Simulation summary

With r²SCAN with HSE06 band edges, we obtain for Nb3Rh on Si(110) (remark: this method failed its lab check) an E_c − E_F at the interface of 0.46 eV and an E_F − E_v at the interface of 0.66 eV.
With DFT-r2SCAN, we obtain for CuPt-ordered InGaP2 an effective e_33 along the optimum direction of 0.10 C/m2, a longitudinal piezoelectric d constant maximised over direction of 1.0 pC/N, a highest piezoelectric d constant for shear deformation of 1.9 pC/N, a magnitude of the piezoelectric charge constant under hydrostatic pressure of 0.1 pC/N, a maximum longitudinal piezoelectric voltage coefficient g_33* of 9.2 mV m/N and a largest squared electromechanical coupling coefficient for thickness vibration of 0.1 %.
With PET-OMAD-S (machine-learned potential), we obtain for Na2CdTe2 in P3m1 a formation enthalpy of -0.67 eV atom⁻¹.
With r²SCAN with HSE06 band edges, we obtain for an aluminum vacancy in ZnAl2O4 spinel in Fd-3m a number of unpaired electrons in the -2 charge state of 1 and a number of unpaired electrons in the -3 charge state of 0.00.
Calculations on the I-42d copper indium diselenide (101)/I-42d copper aluminum diselenide (101) heterojunction with r²SCAN+rVV10 (remark: not checked against measurements) yield a band offset VBM(CuInSe2) − VBM(CuAlSe2) of 0.18 eV and a band offset CBM(CuInSe2) − CBM(CuAlSe2) of -1.32 eV.
With r²SCAN+rVV10, we obtain for C10H17Br2N3 in P21 an E above hull of 139 meV/atom, a cohesive energy E_c of 4.38 eV atom⁻¹ and a calculated density of 1.78 g/cm3.
With DFT-r2SCAN, we obtain for HfNi6Sb in P4/mmm a total DOS at the Fermi energy calculated with SOC of 0.41 per eV per atom.
Calculations on Sr3Pt7Ga2 in R-3m with DFT-r2SCAN yield a real part of the relative permittivity at 633 nm of -4.6 and an imaginary part of the relative permittivity at 633 nm of 20.
With DFT-r2SCAN, we obtain for β-HgB4O7 (300 K) a median heat-carrier MFP of 7.1 nm, a median group velocity of heat-carrying phonons of 2.8 km/s and a median lifetime of heat-carrying phonons of 2.3 ps.
With DFT-PBEsol, we obtain for the LiVTiSe4(010) surface in Cm (6.9 Å thick layer) a magnetic moment per atom of 0.27 Bohr magnetons per atom.
With DFT-r2SCAN, we obtain for RbCr5S8 in C2/m a K/G of 1.62, a longitudinal wave speed c_L of 5.54 km/s, a transverse sound velocity of 3.22 km/s, a mean sound velocity v_m of 3.57 km/s, a Debye temperature (Θ_D) of 399 K and a glass limit of κ_lat of 0.94 W/(m·K).
With DFT-HSE06, we obtain for SrYBO4 in P21/m a calculated band gap of 6.13 eV.
With DFT-r2SCAN, we obtain for LaNiCu2Zn in Imm2 a Ni NQCC (absolute value) of 13.1 MHz, a highest NQR transition frequency for Ni of 6.56 MHz, an EFG V_zz (Zn) of 0.96 ×10²¹ V/m², an asymmetry parameter of the electric field gradient at Zn of 0.41, a Zn NQCC (absolute value) of 2.82 MHz and a highest NQR transition frequency for Zn of 0.819 MHz.
Calculations on Ga2Te2S in Cc (600 K) with r²SCAN+rVV10 yield a lattice thermal conductivity κ_L of 0.97 W/(m·K), a κ_lat without phonon-isotope scattering of 0.97 W/(m·K), a lattice thermal conductivity at a grain size of 100 nm of 0.73 W/(m·K), a lattice thermal diffusivity of 0.68 mm²/s, a C_V per unit volume of 1.42 MJ/(m³ K) and a heat-capacity-weighted anharmonic phonon linewidth as a percentage of frequency of 4.3.
With optPBE-vdW, we obtain for LuCuO2 in R-3m a volume per atom of 15.0 Å³/atom.
With DFT-r2SCAN, we obtain for melt-quenched amorphous W69Y31 (remark: a learned potential made the glass; this method failed its lab check) a total thermal conductivity κ at room temperature of 4.73 W/(m·K), a k_e (T = 300 K) of 4.27 W/(m·K) and a phonon contribution to the thermal conductivity at room temperature of 0.46 W/(m·K).